First-principles data

[r²SCAN+rVV10] Ti2Mg2Se5 in P2_1/m: mass density = 4.74 g/cm^3, formation energy with respect to competing phases = 89 meV per atom, atomisation energy per atom = 4.32 eV per atom, total density of states (TDOS) at EF = 0.17 per eV per atom
[r²SCAN+rVV10] FeHo6Sb2 in P-62m: mass density = 9.10 g/cm^3 [experimental value: density = 8.928 g/cm³ (Fe2P type, powder, directly measured, not X-ray density)]